compound & symmetry & case & theory & remark & result & expt. \\
\hline
C$_{20}$H$_{40}$N$_{4}$P$_{2}$ & P$\bar{1}$ & - & r2SCAN+rVV10 & - & C45 1.4 GPa; C46 -1.0 GPa; C56 0.6 GPa & - \\
NO$_{5}$Pu & Imm2 & - & r2SCAN+rVV10 & - & N–O nearest-neighbor distance 1.24 Å; Pu–O nearest-neighbor distance 1.76 Å & - \\
B1 AlN & - & -3.6% biaxial strain in the (001) plane, other dimensions held & r2SCAN+D3(BJ)-ATM & - & lowest q = 0 optical phonon frequency ν$_{opt}$ (minus sign if imaginary) 450.0 cm-1; direction-averaged optical dielectric constant 4.562; orientationally averaged refractive index in the long-wavelength limit 2.136; refractive index difference n$_{e}$ − n$_{o}$ 0.037 & unstrained AlN (P63mc): electronic permittivity 4.6, refractive index 2.11 (at 1550 nm, 300 K) \\
Cu3InO6 & Cm & - & DFT (r2SCAN) & the magnetic order is undecided & magnetization M 0.13 Bohr magnetons per atom & - \\
BaCuSb & P6$_{3}$/mmc & holes & HSE06+SOC & - & thermoelectric power (TEP) at 300 K with doping of 1e+18 per cubic centimetre 21 uV/K; thermoelectric power (TEP) at 300 K with doping of 1e+19 per cubic centimetre 65 uV/K; thermoelectric power (TEP) at 300 K with doping of 1e+20 per cubic centimetre 35 uV/K & - \\
O$_{12}$PtRuSr$_{8}$ & R$\bar{3}$ & - & DFT (r2SCAN) & - & cell volume per atom 14.9 Å3/atom & - \\
Co$_{5}$MnTi$_{6}$ & Immm & - & DFT (r2SCAN) & - & main component V$_{zz}$ of the EFG tensor at Mn -0.22 ×10²¹ V/m²; EFG asymmetry parameter η at the Mn site 0.07; Mn quadrupolar coupling constant C$_{Q}$ (absolute value) 1.75 MHz; highest NQR transition frequency for Mn 0.524 MHz & - \\
Ru$_{2}$SiTi & Fm$\bar{3}$m & (110)-oriented surface, top layer Ru2SiTi, then Ru2SiTi & DFT (r2SCAN) & - & work function 4.36 eV & - \\